First-principles data

Sr7CrZr8(BO3)16 [P-1] | r²SCAN0 | ΔEf -3.2 eV per atom
amorphous Al2O3 with a Ti metal gate | r2SCAN meta-GGA (remark: a learned potential made the glass; this method failed a lab check: effective work function on HfO₂) | effective metal work function 3.75 eV
SrPH [R3m] | r²SCAN+rVV10 | mass density 3.21 g cm⁻³ | E_coh 3.53 eV per atom
BiIn3Te4 [I4/mmm] | r²SCAN+rVV10 | G-modulus 14 GPa | Young modulus 39 GPa